MoIr3 (space group P63/mmc) was studied in PET-OMat-S (machine-learned potential), where its volume of the conventional unit cell equals 116.8 Å³ and its number of formula units Z equals 2. Zn4Si3GeO12 (space group P-1) was studied in GGA-PBEsol, where its volume of the unit cell (20 atoms) equals 171.5 Å³ and its volume per atom equals 8.575 Å³. Li2Sr12Mn4Ru3O27 (space group #143) was studied in r2SCAN+U, where its unit cell volume (48 atoms) equals 638.9 Å³. Within PBEsol+D3, InAl5As6 (space group #157) is found to have a cell volume V of 284.8 Å³, a number of atoms in the cell of 12 and a volume per atom of 23.73 Å³. Within r²SCAN, PtPdSi2 (space group Pmn21) is found to have a volume of the unit cell (Z = 2) of 119.6 Å³ and a volume per atom of 14.95 Å³. RuNi3Al4 (space group #123) was studied in AM05, where its volume of the conventional unit cell equals 97.08 Å³ and its number of atoms in the cell equals 8. Within GGA-PBEsol, InAlO3 (space group #148) is found to have a volume of the conventional unit cell (hexagonal axes, Z = 6) of 316.8 Å³. ScMgRuAg2 (space group #107) was studied in r²SCAN, where its volume of the conventional unit cell (10 atoms) equals 172.3 Å³. SrNi2SiGe (space group #42) was studied in HSE06, where its cell volume V (Z = 4) equals 345.0 Å³. Hf2GaZn3 (space group R-3m) was studied in optB88-vdW, where its unit cell volume (hexagonal axes, Z = 3) equals 301.0 Å³. Ga5N3O3 (space group #25) was studied in MACE-MPA-0 (machine-learned potential), where its conventional cell volume (Z = 1) equals 140.8 Å³. Within r²SCAN, SrMg5Cu2 (space group #71) is found to have a unit cell volume (Z = 2) of 362.1 Å³. Pb2ZrTiO6 (space group #123) was studied in GGA-PBE, where its cell volume V (10 atoms) equals 136.5 Å³. Within GGA-PBEsol, Ag2Te (space group #19) is found to have a volume of the conventional unit cell of 264.5 Å³, a number of formula units Z of 4 and a volume per atom of 22.04 Å³. Within BEEF-vdW, TiNi4In3 (space group #139) is found to have a cell volume V of 244.8 Å³, a number of formula units Z of 2 and a volume per atom of 15.30 Å³. Within HSE06, CaSn2Pb2S5 (space group #44) is found to have a volume of the unit cell (Z = 2) of 505.7 Å³.